r2SCAN + SOC predicts that electrons in the conduction band of BaSi$_{6}$N$_{8}$ (space group Imm2) has a Seebeck coefficient at 300 K (doping 1e+18 per cm³) of -578 μV/K, a Seebeck coefficient at 300 K (doping 1e+19 per cm³) of -380 μV/K, a Seebeck coefficient at 300 K (doping 1e+20 per cm³) of -191 μV/K and a Seebeck coefficient at 300 K (doping 1e+21 per cm³) of -49 μV/K. r2SCAN + SOC predicts that holes in the valence band of Ta$_{3}$Sb(PO$_{4}$)$_{6}$ (space group R3) (remark: The holes are so heavy that they may hop rather than move in bands, which the calculation assumes) has a Seebeck coefficient at 300 K (doping 1e+18 per cm³) of 720 μV/K, a Seebeck coefficient at 300 K (doping 1e+19 per cm³) of 522 μV/K, a Seebeck coefficient at 300 K (doping 1e+20 per cm³) of 322 μV/K and a Seebeck coefficient at 300 K (doping 1e+21 per cm³) of 106 μV/K. r2SCAN + SOC gives electrons in the conduction band of indium metaphosphate (InP$_{3}$O$_{9}$) (space group Cc) a Seebeck coefficient at 300 K (doping 1e+18 per cm³) of -426 μV/K, a Seebeck coefficient at 300 K (doping 1e+19 per cm³) of -234 μV/K and a Seebeck coefficient at 300 K (doping 1e+20 per cm³) of -80 μV/K. r2SCAN + SOC predicts that electrons in the conduction band of Sr$_{2}$Sn$_{3}$O$_{8}$ (space group C2/m) has a Seebeck coefficient at 300 K (doping 1e+18 per cm³) of -366 μV/K, a Seebeck coefficient at 300 K (doping 1e+19 per cm³) of -179 μV/K and a Seebeck coefficient at 300 K (doping 1e+20 per cm³) of -52 μV/K.